DFT results

Within r2SCAN+rVV10, SrGeSe₂ (C2/c, monoclinic) is found to have a S_vib(50 K) of 28.8 J/(mol K), a S_vib(100 K) of 72.0 J/(mol K), a S_vib(200 K) of 132.0 J/(mol K), a S_vib(298 K) of 170.0 J/(mol K), a S_vib(600 K) of 238.8 J/(mol K) and a S_vib(1000 K) of 289.2 J/(mol K).

Sc₃In₂GaN₆ (P2/m, monoclinic) was studied in PET-OMAD-S (machine-learned potential), where its frequency of the lowest Γ-point optical mode (negative values denote imaginary frequencies) equals 102.9 cm-1, its mean linear expansion coefficient α at room temperature equals 9.942 10⁻⁶/K, its heat-capacity-weighted average of the mode Grüneisen parameters at room temperature equals 1.937, its C_p at room temperature equals 246.7 J/(mol K) and its entropy S at T = 298.15 K equals 245.8 J/(mol K).